| Crystal | Space group | System | Theory | Remark | Result | lab value |
|---|---|---|---|---|---|---|
| Ag$_{5}$La$_{6}$Rh | #65 | - | r2SCAN | - | mean atomic volume 26.8 A^3/atom | - |
| Ag$_{4}$MnS$_{8}$Y$_{3}$ | #12 | - | r2SCAN | - | depth of the other spin channel's band edge below the valence band maximum 0.07 eV; absolute difference between majority- and minority-spin CBM energies 1.38 eV | - |
| Cu2MgSiS4 | Pmn21 | - | r2SCAN | - | ρ$_{calc}$ 3.43 g/cm^3; formation energy with respect to competing phases 2 meV/atom; E$_{coh}$ 4.09 eV/atom | density 3.392 g/cm³ (orthorhombic, from X-ray cell) |
| MnGaGe | P4/nmm | dilute Pd solute | r2SCAN | it replaces Mn; with a chemical potential of -0.4 eV for the replaced atom | solution energy relative to the elemental solute -0.71 eV | - |
| amorphous Si$_{2}$N$_{2}$O | - | Br incorporated on the N site (BrN), ⟨…⟩ over sites | HSE06 | this method missed its lab check in oxides; a learned potential made the glass; only 1 of 6 sites gave a value | vertical charge transition level above the VBM, charge +2 to +1 4.18 eV; E$_{CBM}$ − ε$_{vert}$(+2→+1) 0.44 eV; vertical charge transition level above the VBM, charge +1 to +2 -0.93 eV; E$_{CBM}$ − ε$_{vert}$(+1→+2) 5.55 eV; vertical charge transition level above the VBM, charge +1 to 0 2.74 eV; E$_{CBM}$ − ε$_{vert}$(+1→0) 1.88 eV | - |
| Mg$_{2}$STe | #122 | hole-type charge carriers | r2SCAN + spin-orbit coupling | - | largest ratio of power factor to scattering time at room temperature 13 ×10¹⁰ W/(m K² s); largest ratio of power factor to scattering time at 600 K 22 ×10¹⁰ W/(m K² s); largest ratio of power factor to scattering time at 900 K 26 ×10¹⁰ W/(m K² s) | - |
| amorphous SbS | - | - | r2SCAN+rVV10 | a learned potential made the glass; its conductivities tend to be high | Cahill-Watson-Pohl minimum thermal conductivity at room temperature 0.31 W m⁻¹ K⁻¹; κ$_{min}$ (Cahill-Pohl, high-T limit) 0.31 W m⁻¹ K⁻¹; longitudinal acoustic velocity 2.50 km/s; transverse sound speed c$_{T}$ 1.37 km/s | - |
| In$_{4}$Pt$_{4}$Y | #194 | - | r2SCAN | - | max. phonon frequency 189 cm⁻¹; average phonon frequency ⟨ω⟩ 113 cm⁻¹; Debye temperature from the mean lattice vibrational frequency 217 K; widest phononic band gap 0 cm⁻¹; zero-point energy (ZPE) 21.0 meV/atom; c$_{v}$ at 298 K 0.164 kJ/(kg K) | - |
| amorphous Ta90Lu10 oxide | - | - | r2SCAN+rVV10 | a learned potential made the glass | volumetric mass density 7.818 g/cm^3; Young's modulus 96.890 GPa; mean coordination of the cations 5.856; mean bond length ⟨d⟩ 2.000 Å; formation energy -3.093 eV/atom | - |
| NiO$_{6}$PdY$_{2}$ | #12 | - | r2SCAN+U shifted to the HSE06 gap | - | refractive index in the long-wavelength limit 2.45; electronic dielectric constant 5.99; 589 nm refractive index 2.63; long-wavelength Δn 0.082; birefringence value (Δn) at λ = 589 nm 0.093; V$_{d}$ 9.0 | - |
| GeNbTe | #129 | - | r2SCAN+rVV10 | - | electronic density of states at the Fermi level N(E$_{F}$) 0.48 per eV per atom | - |
| CrF$_{6}$MnRb | #149 | - | r2SCAN+U | - | mean Bader effective charge Q$_{B}$ of Rb 0.94 e; mean Bader effective charge Q$_{B}$ of Mn 1.65 e; mean Bader effective charge Q$_{B}$ of Cr 2.05 e; mean Bader effective charge Q$_{B}$ of F -0.77 e | - |